Simulation summary

1. cadmium selenide (CdSe) (space group P63/mmc): GGA-PBE volume of the conventional unit cell (4 atoms) 95.32 Å³, volume per atom 23.83 Å³
2. Cs2UO2Br4 (space group P21/c): r²SCAN unit-cell volume 624.2 Å³, number of formula units Z 2
3. BeB2O4 (space group P-1): r²SCAN unit cell volume (28 atoms) 198.8 Å³
4. delafossite CuTaN2 (space group R-3m): PET-OMAD-S (machine-learned potential) volume of the unit cell (hexagonal axes) 146.5 Å³, number of atoms in the cell 12
5. aluminum germanide (Al8Ge) (space group I4/mmm): r²SCAN conventional cell volume 289.5 Å³, number of formula units Z 2, volume per atom 16.08 Å³
6. ZrSe2Br2 (space group P-1): HSE06+D3 conventional cell volume 286.3 Å³, number of atoms in the cell 10
7. ZrNb2Al4 (space group I4/mmm): BEEF-vdW unit-cell volume 247.9 Å³, number of formula units Z 2, volume per atom 17.71 Å³
8. scandium iridium oxide (Sc6IrO12) (space group R-3): r2SCAN+D3(BJ) conventional cell volume (hexagonal axes) 638.3 Å³, number of atoms in the cell 57
9. lutetium titanium germanide (LuTiGe) (space group P4/nmm): r²SCAN unit-cell volume 119.3 Å³, number of atoms in the cell 6
10. La2MnRh4B4 (space group Fmmm): r²SCAN unit cell volume 623.0 Å³, number of formula units Z 4
11. CaAu2In intermetallic (space group Fm-3m): AM05 unit cell volume 330.7 Å³, number of atoms in the cell 16, volume per atom 20.67 Å³
12. Cs2KPa3S8 (space group Cm): r2SCAN+rVV10 cell volume V (Z = 2) 956.5 Å³
13. B5P2Bi2Sb (space group R3m): r²SCAN cell volume (hexagonal axes) 491.5 Å³, number of formula units Z 3
14. GaGeO3 (space group P-31m): GGA-PBEsol unit-cell volume (10 atoms) 125.1 Å³
15. Zn3In3As4Te2 (space group P-4m2): r2SCAN+rVV10 unit cell volume 323.0 Å³, number of atoms in the cell 12
16. luzonite AlGa3As4: PET-OMAD-S (machine-learned potential) cell volume 182.3 Å³, number of formula units Z 1
17. lithium bismuth oxide (LiBiO2) (space group P21/m): MACE-MPA-0+D3(BJ) (machine-learned potential) unit cell volume (Z = 2) 119.7 Å³
18. scandium tungsten boride (ScWB3) (space group Cmcm): r²SCAN unit-cell volume 198.4 Å³, number of atoms in the cell 20, volume per atom 9.920 Å³
19. TiZr3Rh4 intermetallic (space group Pmmm): r²SCAN cell volume 136.1 Å³, number of formula units Z 1, volume per atom 17.01 Å³
20. YTiPt2 intermetallic (space group P4/mmm): SCAN+rVV10 unit cell volume (4 atoms) 71.44 Å³, volume per atom 17.86 Å³
21. indium bismuth oxide (InBiO4) (space group C2/c): PET-OMat-S (machine-learned potential) volume of the conventional unit cell 317.3 Å³, number of atoms in the cell 24, volume per atom 13.22 Å³
22. thallium praseodymium thulium selenide (Tl3PrTm2Se6) (space group C2/m): r2SCAN+rVV10 unit cell volume (Z = 2) 689.5 Å³, volume per atom 28.73 Å³
23. Nb14C6NTe7Se7 (space group P321): r2SCAN+rVV10 unit cell volume 1336 Å³, number of formula units Z 2
24. lanthanum copper antimonide (La3Cu3Sb4) (space group I-43d): PET-OMAD-S (machine-learned potential) cell volume 933.1 Å³, number of atoms in the cell 40, volume per atom 23.33 Å³
25. strontium magnesium phosphide (SrMg5P4) (space group P-3m1): LAK cell volume V (Z = 1) 213.0 Å³
26. Rb4KNaAu2O2 (space group P4/mmm): PBEsol+D3 cell volume V (10 atoms) 282.2 Å³, volume per atom 28.22 Å³
27. CsCl-type CsI (space group Pm-3m): PET-OMATPES (a learned potential that was trained on r2SCAN), at its own relaxed structure and not DFT's unit cell volume (Z = 1) 97.12 Å³
28. barium thorium oxide (Ba2ThO4) (space group I4/mmm): r²SCAN unit cell volume 283.2 Å³, number of formula units Z 2
29. Ca3Ag2Ga intermetallic (space group P4/mmm): HISS volume of the conventional unit cell 156.4 Å³, number of formula units Z 1
30. LaAg2BiO2S2 (space group P4mm): r²SCAN volume of the unit cell (8 atoms) 147.0 Å³, volume per atom 18.38 Å³
31. Ti4IrAu (space group P4/mmm): LDA cell volume V (6 atoms) 92.30 Å³
32. GaAlAsSb (space group R3m): PET-OMat-S (machine-learned potential) unit cell volume (hexagonal axes, 24 atoms) 644.6 Å³